| formula | space group | functional | result |
|---|---|---|---|
| Zr₃N₂ | C2/m, monoclinic | PET-MAD-S 1.6 (machine-learned potential) | cell volume V 149.9 Å³; number of formula units Z 2; volume per atom 14.99 Å³ |
| anatase titanium dioxide | - | GFN1-xTB (tight binding) | cell volume V 122.1 Å³; number of atoms in the cell 12; volume per atom 10.18 Å³ |